Calculated properties

Q: What does HSE06 hybrid DFT give for BaCu2P4 (space group I4/mmm)?
A: The conventional cell volume is 268.0 Å³ and the number of atoms in the cell is 14.

Q: What does DFT (PBE) give for NbCd (space group Pmma)?
A: The conventional cell volume (Z = 2) is 78.11 Å³.

Task: estimate the DFT-LDA result for ZrCo2 (space group Fd-3m).
Answer: unit cell volume (24 atoms) 306.3 Å³ and volume per atom 12.76 Å³

Q: What does PBE+D3 give for Al3InSb2As2 (space group Cmm2)?
A: The volume of the unit cell is 447.2 Å³, the number of formula units Z is 2 and the volume per atom is 27.95 Å³.

Task: estimate the optPBE-vdW result for CaMg2N2O8 (space group P-3).
Answer: unit cell volume (13 atoms) 158.8 Å³ and volume per atom 12.22 Å³

Q: What does DFT (PBEsol) give for Ba2SrSn3O9 (space group Cmmm)?
A: The volume of the conventional unit cell is 414.8 Å³ and the number of atoms in the cell is 30.

Q: What does r²SCAN+rVV10 give for KRaBaPt (space group P3m1)?
A: The conventional cell volume is 211.1 Å³, the number of atoms in the cell is 4 and the volume per atom is 52.77 Å³.

Task: estimate the vdW-DF3-opt2 result for TlInS (space group P31m).
Answer: cell volume V (9 atoms) 248.0 Å³

Q: What does r2SCAN meta-GGA give for NaAu(SO4)2 (space group P21/c)?
A: The conventional cell volume (Z = 2) is 328.6 Å³.

Task: estimate the DFT (PBE) result for CuCd2GaSe4 (space group I-42m).
Answer: conventional cell volume 417.9 Å³ and number of formula units Z 2

Task: estimate the r²SCAN+D3(BJ) result for HfPtS3Se (space group P3m1).
Answer: volume of the unit cell (Z = 1) 128.5 Å³ and volume per atom 21.41 Å³

Task: estimate the MACE-MPA-0 (machine-learned potential) result for ZrTiO4 (space group Pmn21).
Answer: unit-cell volume 234.6 Å³ and number of atoms in the cell 12

Task: estimate the r2SCAN meta-GGA result for Cs2PdAs2 (space group Cmcm).
Answer: conventional cell volume 688.0 Å³ and number of formula units Z 4

Task: estimate the DFT (PBE) result for zinc-blende SnC.
Answer: unit cell volume 132.2 Å³ and number of atoms in the cell 8

Q: What does MACE-MPA-0 (machine-learned potential) give for Sc8Si4CN (space group Cmmm)?
A: The unit cell volume is 506.8 Å³ and the number of formula units Z is 2.

Q: What does r²SCAN+U give for Rb2Np3IrO12 (space group P1)?
A: The volume of the unit cell (18 atoms) is 318.2 Å³ and the volume per atom is 17.68 Å³.

Q: What does PET-OMAD-S (machine-learned potential) give for Ca2PdPtIn (space group C2)?
A: The volume of the conventional unit cell is 443.8 Å³, the number of formula units Z is 4 and the volume per atom is 22.19 Å³.

Task: estimate the r²SCAN+rVV10 result for Co3Ni2AgSb6 (space group R-3).
Answer: unit-cell volume (hexagonal axes) 633.8 Å³, number of atoms in the cell 36 and volume per atom 17.60 Å³

Task: estimate the MACE-MPA-0 (a learned potential that was trained on PBE), at its own relaxed structure and not DFT's result for rock-salt SrS (space group Fm-3m).
Answer: volume of the unit cell (8 atoms) 222.5 Å³

Q: What does PET-OMAD-S+D3(BJ) (machine-learned potential) give for LiBiS (space group P21/m)?
A: The volume of the unit cell is 132.9 Å³ and the number of atoms in the cell is 6.

Task: estimate the r2SCAN meta-GGA result for Y4Mo2Si3C3 (space group C2/c).
Answer: unit cell volume 805.0 Å³, number of atoms in the cell 48 and volume per atom 16.77 Å³

Task: estimate the MACE-MPA-0 (machine-learned potential) result for Ba2TiSi2O8 (space group P4bm).
Answer: unit cell volume (Z = 2) 396.8 Å³

Task: estimate the DFT (PBEsol) result for TaNb2W2V (space group Cmmm).
Answer: cell volume V 193.2 Å³ and number of atoms in the cell 12

Q: What does DFT-LDA give for HfPd2Ga (space group Fm-3m)?
A: The unit cell volume (Z = 4) is 248.0 Å³.